With PET-MAD-S 1.6 (machine-learned potential), we obtain for HfV₃C₂N₂ (Pmmm) a unit cell volume of 78.06 Å³ and a number of atoms in the cell of 8. Calculations on cubic CsPbBr3 (Pm-3m) with DFT (PBE) yield a unit cell volume (Z = 1) of 217.1 Å³ and a volume per atom of 43.43 Å³. Calculations on MgSc₂Zr (P4/mmm) with MACE-MPA-0 (machine-learned potential) yield a unit cell volume of 93.44 Å³, a number of formula units Z of 1 and a volume per atom of 23.36 Å³. With r2SCAN+D3(BJ), we obtain for silicon diselenide (P2₁/c) a unit cell volume (Z = 8) of 649.7 Å³.